## As1 In1 S1 in P2_1/m, No. 11
r²SCAN results
shortest S–neighbor distance in the first coordination shell: 2.543 angstrom
longest center-to-vertex distance in the S coordination polyhedron: 2.856 angstrom